Within r2SCAN+rVV10, KYGeCl6 (space group P-31c) is found to have an elastic constant (C11) of 37.5 GPa, an elastic constant (C12) of 24.5 GPa, an elastic constant (C13) of 13.3 GPa, an elastic constant (C33) of 16.8 GPa, an elastic constant (C44) of 8.8 GPa and an elastic constant (C15) of 3.6 GPa.